Computed values

Task: estimate the r²SCAN result for antifluorite magnesium stannide.
Answer: volume of the conventional unit cell 309.0 Å³, number of atoms in the cell 12 and volume per atom 25.75 Å³

Q: What does GGA-PBEsol give for Ca<sub>4</sub>PdAg intermetallic in P4/mcc?
A: The unit cell volume is 335.3 Å³, the number of atoms in the cell is 12 and the volume per atom is 27.94 Å³.

Task: estimate the GGA-PBE result for beta-cobalt.
Answer: cell volume V 43.58 Å³, number of atoms in the cell 4 and volume per atom 10.89 Å³

Q: What does r²SCAN give for ordered FeAsTe<sub>0.5</sub>Se<sub>0.5</sub> in P-1?
A: The unit cell volume is 202.7 Å³ and the number of atoms in the cell is 12.

Q: What does SevenNet-0 (machine-learned potential) give for the gadolinium potassium sodium sulfide Gd<sub>3</sub>KNa<sub>2</sub>S<sub>6</sub> in C2/m?
A: The volume of the conventional unit cell (24 atoms) is 596.7 Å³.

Task: estimate the r²SCAN result for the hafnium nickel antimonide Hf<sub>3</sub>Ni<sub>3</sub>Sb<sub>4</sub> in I-43d.
Answer: cell volume V 738.4 Å³, number of formula units Z 4 and volume per atom 18.46 Å³

Q: What does r²SCAN give for the dysprosium nickel boride Dy<sub>3</sub>Ni<sub>19</sub>B<sub>10</sub> in C2/m?
A: The conventional cell volume (64 atoms) is 646.4 Å³.

Task: estimate the r²SCAN result for NiIn<sub>6</sub>Bi<sub>2</sub> intermetallic in P-62m.
Answer: conventional cell volume (Z = 1) 232.3 Å³